DFT results

compound, space group, case, theory, result
GaAl2B2N5, Cm, +3.6% shear strain between [001] and [010], LDA, calculated E_g (direct) 3.005 eV
monoclinic ordered In0.5Ga0.5S0.5Te0.25Se0.25, Pm, -, PBEsol, calculated E_g (direct) 1.243 eV
C8H10N2O6, P1, -1.2% uniaxial strain along [100], PBEsol+D3(BJ), calculated E_g (direct) 2.768 eV
tetragonal BaLu2ZnSe5, I4/mcm, -, PBEsol, calculated E_g (direct) 0.430 eV
Pb2MgZnS4, Pm, -, HSE06, calculated E_g (direct) 2.966 eV; orientationally averaged effective hole mass (harmonic average) 0.878 m_e
orthorhombic Ca2CdTe2S, Immm, -, HSE06, calculated E_g (direct) 2.304 eV
trigonal InAl2N3, P-3m1, uniaxial strain ∥ [1-100]: +3%, B3LYP, calculated E_g (direct) 4.333 eV
orthorhombic ordered Hg0.5Zn0.5Se0.5Te0.5, Pmm2, at the lattice parameters of CdZnSeTe, HSE06, calculated E_g (direct) 0.727 eV